Computed values

Task: estimate the r2SCAN result for BaAgCrSe3 (P21/m).
Answer: energy above hull 52 meV/atom, cohesive energy 3.81 eV/atom and density 6.10 g/cm³

Task: estimate the r2SCAN+rVV10 result for C17H14O3 (Cmc21).
Answer: energy above hull 186 meV/atom, cohesive energy 5.24 eV/atom and density 1.47 g/cm³

Q: What does r2SCAN+rVV10 give for C12H13N3O4 (Cc)?
A: The energy above hull is 303 meV/atom, the cohesive energy is 4.84 eV/atom and the density is 1.48 g/cm³.

Task: estimate the r2SCAN+rVV10 result for CsSn5Cl11 (cesium tin chloride) (C2/m).
Answer: energy above hull 66 meV/atom, cohesive energy 3.22 eV/atom, density 3.69 g/cm³ and formation energy with spin-orbit coupling -1.298 eV/atom

Q: What does r2SCAN give for OsNaO2F2 (P21/c)?
A: The energy above hull is 0.0 meV/atom, the cohesive energy is 4.74 eV/atom, the density is 6.26 g/cm³ and the formation energy with spin-orbit coupling is -1.969 eV/atom.

Q: What does r2SCAN give for Cs2RbScF6 (cesium rubidium scandium fluoride) (I4/m)?
A: The energy above hull is 0.0 meV/atom, the cohesive energy is 4.71 eV/atom and the density is 4.12 g/cm³.

Task: estimate the r2SCAN+U+rVV10 result for RbCu2MnCl8 (rubidium copper manganese chloride) (P-1).
Answer: energy above hull 58 meV/atom and density 3.11 g/cm³

Task: estimate the r2SCAN result for Ba3Cu2HgO6 (barium copper mercury oxide) (P4/mmm).
Answer: energy above hull 20 meV/atom, cohesive energy 4.44 eV/atom, density 6.73 g/cm³ and formation energy with spin-orbit coupling -1.825 eV/atom

Q: What does r2SCAN+rVV10 give for Cs2ZnPo2 (Ibam)?
A: The energy above hull is 0.0 meV/atom, the cohesive energy is 2.53 eV/atom, the density is 5.57 g/cm³ and the formation energy with spin-orbit coupling is -0.833 eV/atom.

Q: What does r2SCAN give for PdNaIO6 (P-31c)?
A: The energy above hull is 0.0 meV/atom, the cohesive energy is 3.31 eV/atom, the density is 5.01 g/cm³ and the formation energy with spin-orbit coupling is -0.697 eV/atom.

Task: estimate the r2SCAN+rVV10 result for ZnK2Po2 (Ibam).
Answer: energy above hull 0.0 meV/atom, cohesive energy 2.53 eV/atom, density 5.02 g/cm³ and formation energy with spin-orbit coupling -0.767 eV/atom

Q: What does r2SCAN give for SrPbMo2O8 (strontium lead molybdenum oxide) (I-4m2)?
A: The energy above hull is 41 meV/atom, the cohesive energy is 5.55 eV/atom, the density is 5.02 g/cm³ and the formation energy with spin-orbit coupling is -2.300 eV/atom.